Calculated properties

compound & symmetry & functional & formation energy [eV/atom] \\
\hline
Al$_{4}$IrCaSi$_{2}$ & P4/mmm, tetragonal & GGA-PBEsol & -0.54 \\